DFT results

We ran r²SCAN on Sr2Ag7Al3 in P2/m and found that its elastic constant (C44) is 31.5 GPa, its elastic constant (C55) is 28.6 GPa, its elastic constant (C66) is 33.0 GPa, its elastic constant (C15) is 0.0 GPa, its elastic constant (C25) is 1.0 GPa and its elastic constant (C35) is 4.2 GPa.

When FeTi(PO4)2 in P21/m is calculated with r²SCAN+U, the elastic constant (C44) is 46.6 GPa, the elastic constant (C55) is 41.5 GPa, the elastic constant (C66) is 35.9 GPa, the elastic constant (C15) is 1.0 GPa, the elastic constant (C25) is 7.6 GPa and the elastic constant (C35) is -17.5 GPa.

When MgHf4InN2 in P-6m2 is calculated with r²SCAN, the elastic constant (C11) is 268 GPa, the elastic constant (C12) is 60.7 GPa, the elastic constant (C13) is 87.6 GPa, the elastic constant (C33) is 213 GPa and the elastic constant (C44) is 84.4 GPa.

We ran r²SCAN on ZrNiCu4 in F-43m and found that its elastic constant (C11) is 256 GPa, its elastic constant (C12) is 120 GPa and its elastic constant (C44) is 62.2 GPa.